{"formula": "Cs₂K₂Zn₄SbP₃", "sg": "Cm", "xc": "AM05", "remark": "doubtful: it includes the strain energy of another functional's geometry", "energy of mixing ΔE_mix (reference states: CsKZn₂Sb₂ and CsKZn₂P₂, both in space group P3̄m1) [meV/atom]": 25.92}